Calculated properties

Task: estimate the r2SCAN meta-GGA result for MgPtAsO6 (P-31c).
Answer: mean Bader charge (Mg) 1.78 e, mean Bader charge (Pt) 1.80 e, mean Bader charge (As) 2.85 e and mean Bader charge (O) -1.07 e

Q: What does r2SCAN meta-GGA give for tetragonal ordered BaMg$_{0.5}$Zn$_{1.5}$In$_2$ (P-4m2)?
A: The states at the Fermi level per eV per atom of its element (Ba 5d) is 0.56, the states at the Fermi level per eV per atom of its element (Zn 3d) is 0.010, the states at the Fermi level per eV per atom of its element (In 5s) is 0.045 and the states at the Fermi level per eV per atom of its element (In 5p) is 0.58.

Task: estimate the HSE06 hybrid DFT result for cubic NbPtCu$_4$ (F-43m) ((110) biaxial strain, ε = +0.8%).
Answer: volume 13.1 Å³ per atom

Q: What does r2SCAN meta-GGA give for triclinic La$_2$AlWN$_5$ (P1)?
A: The net moment is 0.00 μB per atom.

Task: estimate the r2SCAN meta-GGA result for monoclinic Rb$_3$CdPu$_2$O$_9$ (Cm).
Answer: calculated least direct gap 0.81 eV and calculated band gap with spin-orbit coupling 0.56 eV

Task: estimate the r2SCAN meta-GGA result for tetragonal LaCoRhAs$_2$ (P4/nmm).
Answer: plasma frequency 3.97 eV, rms Fermi velocity 4.71 ×10⁵ m/s, resistivity times mean free path 15.9 ×10⁻¹⁶ Ω m², lowest plasma frequency 2.58 eV, highest plasma frequency 4.51 eV and resistivity times mean free path along best axis 12.8 ×10⁻¹⁶ Ω m²

Task: estimate the r2SCAN + SOC result for Hg2Cd2ZnTe5 (I-4m2) (remark: The undoped crystal's own electrons and holes change the coefficient by 10 μV/K or more up to 10¹⁹ per cm³ at 600 K and up to 10¹⁹ at 900 K, and the second set's often at heavier doping and lower temperature too. Those values, of which some even have their sign reversed, hang on the gap, and on giving electrons and holes the same relaxation time. r2SCAN usually makes a gap too narrow. HSE06 gives these bands a gap of 0.60 eV).
Answer: undoped conductivity over relaxation time (300 K) 0.0058 ×10¹⁸ per Ω m s, undoped conductivity over relaxation time (600 K) 0.19 ×10¹⁸ per Ω m s and undoped conductivity over relaxation time (900 K) 0.69 ×10¹⁸ per Ω m s

Task: estimate the HSE12+SOC result for ScMoSnN (P-3m1).
Answer: volume 15.6 Å³ per atom

Q: What does r2SCAN meta-GGA give for Zr$_2$InN MAX phase?
A: The vibrational free energy (50 K) is 44 meV/atom, the vibrational free energy (100 K) is 41 meV/atom, the vibrational free energy (200 K) is 26 meV/atom, the vibrational free energy (298 K) is 2 meV/atom, the vibrational free energy (600 K) is -114 meV/atom and the vibrational free energy (1000 K) is -325 meV/atom.

Task: estimate the rMS-RPBEl result for a (010) film of Ba3In2Bi4 (about 7 Å thick (on the ordered crystal's own axes)).
Answer: ionization potential 3.23 eV

Q: What does r2SCAN+U give for triclinic Zn$_3$Mn$_2$Ta$_4$O$_{16}$ (P1)?
A: The energy above hull is 53 meV/atom, the density is 7.41 g/cm³ and the formation energy with spin-orbit coupling is -2.579 eV/atom.

Task: estimate the r2SCAN+U result for monoclinic Li$_4$MnTiO$_6$ (C2).
Answer: site moments (Mn) 2.61 μB

Q: What does r2SCAN meta-GGA give for Ta2V3Pt (P63/mmc)?
A: The electrons per atom (filled shells, Ta 5d) is 4.0, the band centre from the Fermi level (filled shells, Ta 5d) is -2.16 eV, the electrons per atom (filled shells, V 3d) is 4.0, the band centre from the Fermi level (filled shells, V 3d) is -1.75 eV, the electrons per atom (filled shells, Pt 5d) is 8.7 and the band centre from the Fermi level (filled shells, Pt 5d) is -4.92 eV.

Q: What does r2SCAN meta-GGA give for trigonal Al$_3$B (P-3) (ISPIN = 1)?
A: The density is 2.75 g/cm³, the cohesive energy is 4.12 eV/atom and the states at Fermi level is 0.298 per eV per atom.

Task: estimate the r2SCAN meta-GGA result for rhombohedral Na$_3$Np$_3$GeS$_8$ (R-3m).
Answer: net moment 0.67 μB per atom

Task: estimate the PET-OMat-S (machine-learned potential) result for hexagonal YPdP (P6$_3$/mmc) (fixed LaPdP cell).
Answer: lowest optical phonon at the zone centre (negative if imaginary) 68.32 cm⁻¹